Q: What does PBEsol give for RuRh2Pt in I-4m2?
A: The ⟨ρλ⟩ (orientational average) is 4.633 10⁻¹⁶ Ω m², the product of resistivity and electron mean free path in the ab plane is 4.332 10⁻¹⁶ Ω m², the c-axis resistivity scaling figure of merit (ρ_0λ) is 5.381 10⁻¹⁶ Ω m², the Poisson's ratio (Hill) is 0.257, the polycrystalline longitudinal sound velocity is 6.023 km s⁻¹ and the speed of sound (shear waves, polycrystal) is 3.446 km s⁻¹.

Q: What does PBEsol give for In2AuPt in P-3m1, trigonal (remark: doubtful)?
A: The ⟨ρλ⟩ (orientational average) is 10.18 10⁻¹⁶ Ω m² and the c-axis resistivity scaling figure of merit (ρ_0λ) is 16.72 10⁻¹⁶ Ω m².